Computed values

r2SCAN with HSE06 band edges gives the O<sub>i</sub> defect in Mg<sub>2</sub>Mo<sub>3</sub>O<sub>8</sub> (space group P6<sub>3</sub>mc) (remark: further charges may be stable) a PL FWHM (300 K, hole capture, initial charge -1) of 0.44 eV.
r2SCAN with HSE06 band edges predicts that the V<sub>Si</sub> defect in 10H-silicon carbide (space group P3m1) (site 1b at 1/3 2/3 0.1) has a FWHM at 300 K of the luminescence from electron capture by a centre of charge +2 of 0.44 eV.
r2SCAN with HSE06 band edges predicts that the Si<sub>Mg</sub> defect in melilite-type barium magnesium disilicate (remark: further charges may be stable) has a PL FWHM (300 K, hole capture, initial charge 0) of 0.87 eV.
r2SCAN with HSE06 band edges gives the Bi<sub>N</sub> defect in BiMg<sub>3</sub>N (space group Pm-3m) a FWHM at 300 K of the luminescence from electron capture by a centre of charge +1 of 0.30 eV.
r2SCAN with HSE06 band edges gives interstitial H in CuNbO3 (space group C2/m) a PL FWHM (300 K, hole capture, initial charge 0) of 0.40 eV.
r2SCAN with HSE06 band edges gives the V<sub>O</sub> defect in ordered Mg<sub>0.125</sub>Cd<sub>0.875</sub>O (space group P3m1) (site 1b at 1/3 2/3 0.89) (remark: further charges may be stable; Its formation energy is below zero at every Fermi level, so either the crystal takes up this defect in bulk, or a competing phase that would limit it isn't listed) a PL FWHM (300 K, hole capture, initial charge 0) of 0.34 eV.
r2SCAN+rVV10 with HSE06 band edges gives the V<sub>Rb</sub> defect in P<sub>6</sub>Rb<sub>4</sub>Se<sub>18</sub>Th<sub>2</sub> (space group P-1) (site 2i at 0.3 0.83 0.65) (remark: further charges may be stable) a FWHM at 300 K of the luminescence from electron capture by a centre of charge 0 of 0.42 eV.
r2SCAN with HSE06 band edges gives the Cr<sub>La</sub> defect in A-type lanthana a PL FWHM (300 K, hole capture, initial charge 0) of 0.76 eV.
r2SCAN with HSE06 band edges predicts that the V<sub>Y</sub> defect in LaO<sub>12</sub>Y<sub>7</sub> (space group C2/c) (site 4e at 0 0.72 0.25) (remark: further charges may be stable) has a FWHM at 300 K of the luminescence from electron capture by a centre of charge -2 of 0.66 eV.
r2SCAN with HSE06 band edges gives the V<sub>O</sub> defect in fresnoite (Ba<sub>2</sub>O<sub>8</sub>Si<sub>2</sub>Ti) (site 2a at 0 0 0.78) (remark: further charges may be stable) a PL FWHM (300 K, hole capture, initial charge +1) of 0.66 eV.
r2SCAN+rVV10 with HSE06 band edges gives the V<sub>S</sub> defect in ordered SrSe<sub>0.25</sub>S<sub>0.75</sub> (space group C2/m) (site 2d at 0 0.5 0.5) (remark: further charges may be stable) a FWHM at 300 K of the luminescence from electron capture by a centre of charge +2 of 0.44 eV.
HSE predicts that the Ni<sub>Ta</sub> defect in baddeleyite-type tantalum oxynitride (remark: further charges may be stable) has a PL FWHM (300 K, hole capture, initial charge -3) of 0.49 eV.